CsAgO in I4/mmm
functional: r2SCAN+rVV10
principal EFG component Vzz at the O site: -8.89 ×10²¹ V/m²
asymmetry parameter of the electric field gradient at O: 0.13
O NQCC (absolute value): 5.50 MHz
position of the highest-frequency peak in the oxygen NQR spectrum: 1.64 MHz